Calculations on LiBiPd2O4 in P4/nmm with r2SCAN meta-GGA yield a highest polar longitudinal frequency of 600 cm-1.